## ZnSn₂PbSe₂S₂ (space group Cm)
PBEsol0+SOC results
conventional cell volume (16 atoms): 415.0 Å³

## MnP-type nickel monosilicide
PBE results
cell volume: 97.81 Å³
number of atoms in the cell: 8
volume per atom: 12.23 Å³

## ordered MgHfTe₂I₀.₅Br₁.₅ (space group P3m1)
r2SCAN+rVV10 results
unit-cell volume (12 atoms): 360.7 Å³
volume per atom: 30.06 Å³

## NbGd₂O₅ (space group C2/m)
r2SCAN results
unit cell volume: 449.6 Å³
number of atoms in the cell: 32

## RuCuAg (space group P3m1)
PBEsol results
volume of the conventional unit cell (Z = 1): 41.51 Å³

## Mo₃ZrS₆Te₂ (space group P3m1)
rev-vdW-DF2 results
volume of the unit cell: 247.3 Å³
number of atoms in the cell: 12

## body-centered cubic nickel
revPBE results
unit cell volume: 22.40 Å³
number of atoms in the cell: 2
volume per atom: 11.20 Å³

## AgRhPd (space group P2/m)
PBEsol results
unit cell volume: 88.96 Å³
number of atoms in the cell: 6

## SnAl₄Sb (space group P4/mmm)
revTPSS results
unit cell volume: 135.6 Å³
number of atoms in the cell: 6

## ordered Ga₂SnTe₀.₅S₀.₅ (space group I4̄)
OFR2 results
conventional cell volume (16 atoms): 426.1 Å³
volume per atom: 26.63 Å³

## SrSc7Hf16N16 (space group Fmmm)
r2SCAN results
cell volume V (160 atoms): 2299 Å³

## Sn₃CuNd (space group I4mm)
LDA+U results
remark: not the ground state; doubtful: the cell isn't fully relaxed
unit cell volume: 239.1 Å³
number of atoms in the cell: 10

## Bi₂SrBaNa₂ (space group P4̄m2)
r2SCAN results
volume of the conventional unit cell: 246.5 Å³
number of formula units Z: 1
volume per atom: 41.09 Å³

## CsCl-type CaPd (space group Pm-3m)
LDA results
unit cell volume: 39.82 Å³
number of formula units Z: 1

## CdAg₂SiTe₄ (space group I4̄)
r2SCAN results
cell volume: 505.3 Å³
number of atoms in the cell: 16

## GaInLi₃ (space group R3m)
PET-OMat-S (machine-learned potential) results
unit-cell volume (hexagonal axes, 15 atoms): 257.4 Å³
volume per atom: 17.16 Å³

## Ti2Te (space group I4/mmm)
HSE06 results
volume of the unit cell (6 atoms): 107.2 Å³

## Ir₅HfSc₂B₂ (space group P4/mbm)
r2SCAN results
volume of the conventional unit cell: 284.0 Å³
number of formula units Z: 2

## Zr₂MoC₃ (space group P3m1)
PBEsol results
volume of the unit cell: 88.51 Å³
number of formula units Z: 1
volume per atom: 14.75 Å³

## LaAsO4 (space group I41/amd)
PBE+D3(BJ) results
conventional cell volume: 367.6 Å³
number of atoms in the cell: 24

## SrB6 (space group Pm-3m)
PBEsol results
unit cell volume (7 atoms): 72.59 Å³

## AuNa₄Br₂Cl (space group P2/m)
LDA results
volume of the conventional unit cell: 184.0 Å³
number of atoms in the cell: 8
volume per atom: 22.99 Å³

## CsCl-type ruthenium aluminide
revTPSS results
unit-cell volume: 26.48 Å³
number of atoms in the cell: 2

## CuPt₂Fe (space group Pmmm)
EAM (force field) results
unit cell volume: 51.34 Å³
number of atoms in the cell: 4

## Mo₂W₃Ta₃ (space group Immm)
EAM (force field) results
cell volume V (16 atoms): 264.0 Å³

## hafnium(IV) nitride (space group I4̄3d)
SevenNet-l3i5 (machine-learned potential) results
volume of the conventional unit cell (Z = 4): 438.8 Å³

## MoTa₂Ti (space group Pm3̄m)
EAM (force field) results
unit cell volume (Z = 4): 276.3 Å³
volume per atom: 17.27 Å³

## RbSmSe2 (space group R-3m)
r2SCAN+rVV10 results
unit cell volume (hexagonal axes): 377.9 Å³
number of atoms in the cell: 12

## alpha-Si3N4 (space group P31c)
SevenNet-0 (machine-learned potential) results
volume of the conventional unit cell (28 atoms): 298.8 Å³
volume per atom: 10.67 Å³

## As₂IrCoO₆ (space group P4mm)
rev-vdW-DF2 results
volume of the conventional unit cell: 115.5 Å³
number of formula units Z: 1
volume per atom: 11.55 Å³

## ScPt2Sn (space group P63/mmc)
r2SCAN results
unit cell volume (8 atoms): 149.1 Å³

## Pt₆TiCa (space group P4/mmm)
PBEsol results
unit cell volume (Z = 1): 124.7 Å³